First-principles data

crystal & symmetry & functional & remark & result \\
\hline
RbPbBiF$_{6}$ & P$\bar{6}$ & r2SCAN meta-GGA & - & conventional cell volume (Z = 1) 140.5 Å³; volume per atom 15.61 Å³ \\
MgAuIn & F$\bar{4}$3m & MS0 & - & volume of the conventional unit cell 264.0 Å³; number of formula units Z 4 \\
CdGaSb$_{3}$ & Pna2$_{1}$ & r2SCANh & - & unit-cell volume (Z = 4) 656.8 Å³ \\
BiZnTe & R-3m & r2SCAN+D4 & - & cell volume (hexagonal axes, Z = 6) 575.6 Å³ \\
FeMn2CSn & P4/mmm & DFT (PBE) & - & unit cell volume (5 atoms) 58.53 Å³ \\
MnOsAl & P4/nmm & MACE-MPA-0 (machine-learned potential) & - & unit cell volume (Z = 2) 77.32 Å³ \\
PSN (Pb$_{2}$ScNbO$_{6}$) & R$\bar{3}$ & r2SCAN meta-GGA & - & cell volume (hexagonal axes) 400.6 Å³; number of formula units Z 3 \\
InGa$_{2}$Sb$_{3}$ & P6$_{3}$mc & PET-OMat-S (machine-learned potential) & - & unit cell volume 386.8 Å³; number of atoms in the cell 12; volume per atom 32.24 Å³ \\
cubic K2SnCl6 & Fm-3m & r2SCAN meta-GGA & - & cell volume 999.3 Å³; number of formula units Z 4; volume per atom 27.76 Å³ \\
FeB-type manganese monoboride & Pnma & PET-OMat-S (machine-learned potential) & - & unit cell volume 67.02 Å³; number of atoms in the cell 8 \\
CdSc$_{2}$S$_{4}$ & I$\bar{4}$ & DFT-LDA & - & cell volume V (Z = 2) 343.0 Å³ \\
NiRu$_{2}$Al$_{3}$ & P$\bar{3}$m1 & DFT (PBEsol) & - & unit-cell volume 75.99 Å³; number of atoms in the cell 6 \\
SiGe & I2$_{1}$3 & HSE06 hybrid DFT & - & cell volume 311.5 Å³; number of formula units Z 8 \\
InGaN$_{2}$ & P3m1 & PET-MAD-S 1.6 (machine-learned potential) & - & cell volume 53.77 Å³; number of formula units Z 1; volume per atom 13.44 Å³ \\
Ga3P2As & C222 & PET-OMAD-S (machine-learned potential) & - & cell volume 502.3 Å³; number of formula units Z 4 \\
Pt2CuAl & P4/mmm & EAM (force field) & doubtful: it relaxed to a cell whose proportions differ from the given one's by over 8% & cell volume (4 atoms) 55.98 Å³; volume per atom 13.99 Å³ \\